DFT results

| Formula | Space group | Case | Theory | Result |
|---|---|---|---|---|
| PrAu2In | Fm-3m | (100) surface, ending in 2 Au over PrIn | r2SCAN | work function φ 4.58 eV |
| K$_3$PuSi$_2$O$_7$ | Cmcm, No. 63 | - | r2SCAN | shortest Si–O distance 1.62 Å; shortest Pu–O distance 2.35 Å; shortest K–O distance 2.75 Å |